TiNbMo2 in Imm2 | DFT-PBEsol | unit cell volume (Z = 2) 127.0 Å³ | volume per atom 15.87 Å³
monoclinic Ga2B3N3As2 in Cm | DFT-PBEsol | unit cell volume 222.1 Å³ | number of formula units Z 2
hexagonal CaPd3Zn2 in P6/mmm | DFT-PBEsol | unit cell volume 103.7 Å³ | number of atoms in the cell 6
Rb2AuSb in Cmcm | r2SCAN+rVV10 | unit cell volume (Z = 4) 584.8 Å³
Ca6Cr2O in Fm-3m | DFT (r2SCAN) (remark: not the ground state) | unit cell volume 1020 Å³ | number of atoms in the cell 36 | volume per atom 28.33 Å³
rhombohedral MgInAlO4 in R3m | DFT (r2SCAN) | unit cell volume (hexagonal axes, Z = 3) 233.8 Å³
hexagonal ScTiAl6 in P-6m2 | PET-OMat-S (machine-learned potential) | unit cell volume (Z = 1) 132.7 Å³
trigonal NbReSe3Te in P3m1 | rVV10 | unit cell volume 141.2 Å³ | number of atoms in the cell 6
half-Heusler TiCoSb in F-43m | r2SCANh | unit cell volume 198.0 Å³ | number of formula units Z 4
trigonal FrRbAg2Te2 in P-3m1 | DFT-PBEsol | unit cell volume (6 atoms) 211.1 Å³ | volume per atom 35.18 Å³
V2PdSi2 in Immm | MS1 | unit cell volume (Z = 2) 136.0 Å³ | volume per atom 13.60 Å³
orthorhombic MnFeNi2P2 in Pmn2_1 | DFT-PBEsol | unit cell volume 127.8 Å³ | number of atoms in the cell 12
Sc16Ge15VO56 in R-3m | DFT (r2SCAN) | unit cell volume (hexagonal axes) 2664 Å³ | number of atoms in the cell 264
trigonal LiPdP in P-3m1 | DFT (r2SCAN) | unit cell volume (Z = 2) 83.04 Å³
tetragonal Ti2Al in I4/mcm | r2SCAN+rVV10 | unit cell volume 203.3 Å³ | number of formula units Z 4
cubic perovskite barium iridate | SCAN | unit cell volume (5 atoms) 64.90 Å³
monoclinic VPN3 in C2/c | DFT (r2SCAN) | unit cell volume (40 atoms) 380.0 Å³
TmTi3Bi4 in Fmmm | DFT (r2SCAN) | unit cell volume (64 atoms) 1494 Å³ | volume per atom 23.34 Å³
EuCuCmTe3 in Cmcm | r2SCAN+rVV10 | unit cell volume 704.2 Å³ | number of atoms in the cell 24 | volume per atom 29.34 Å³
monoclinic MnFe3PtNi3 in Cm | DFT (r2SCAN) (remark: not the ground state; doubtful) | unit cell volume (Z = 2) 196.7 Å³
breithauptite (NiSb) in P63/mmc | DFT-PBE | unit cell volume 70.60 Å³ | number of formula units Z 2
MgPd2In3 in Fd-3m | DFT (r2SCAN) | unit cell volume (Z = 16) 1851 Å³
TaVSe5 in Pm | DFT-PBE | unit cell volume 239.9 Å³ | number of formula units Z 1
orthorhombic Mn2Al2SiGe in Imma | DFT-PBEsol | unit cell volume 335.8 Å³ | number of formula units Z 4